Computed values

Sr2TlN in Cmcm by r2SCAN+rVV10 => permittivity at 633 nm (ε1) 1.6, permittivity at 633 nm (ε2) 6.9
InAu$_{5}$Ba in R$\bar{3}$m, No. 166 by r²SCAN => permittivity at 633 nm (ε1) -9.5, permittivity at 633 nm (ε2) 16
PtMg$_{2}$Ge in P2$_{1}$/m, No. 11 by r²SCAN => permittivity at 633 nm (ε1) -2.6, permittivity at 633 nm (ε2) 11
InZn$_{2}$V in P4/mmm, No. 123 by r²SCAN => permittivity at 633 nm (ε1) 9.8, permittivity at 633 nm (ε2) 22
Sn$_{3}$ZnAg$_{4}$Sr$_{2}$ in P$\bar{4}$m2, No. 115 by r²SCAN => permittivity at 633 nm (ε1) -8.6, permittivity at 633 nm (ε2) 12
TaZr$_{2}$Sc$_{3}$N$_{6}$ in C2/m, No. 12 by r²SCAN => permittivity at 633 nm (ε1) -8.2, permittivity at 633 nm (ε2) 2.4
MnNdGeH in P4/nmm, No. 129 by r²SCAN => permittivity at 633 nm (ε1) 9.4, permittivity at 633 nm (ε2) 18
InPd$_{6}$Ge in P4/mmm, No. 123 by r²SCAN => permittivity at 633 nm (ε1) -9.5, permittivity at 633 nm (ε2) 41